compound  symmetry  theory  total magnetic moment [μB per formula unit]
Ga<sub>4</sub>Ni<sub>4</sub>Y<sub>3</sub>  I-43m, No. 217  DFT (r2SCAN)  1.56
Ga<sub>2</sub>NiRh<sub>3</sub>  P-3m1, No. 164  BEEF-vdW  1.43
CoNiNa<sub>2</sub>O<sub>4</sub>  C2/c, No. 15  DFT (r2SCAN)  0.00
Al<sub>2</sub>Pd  Fm-3m, No. 225  MS2  0.00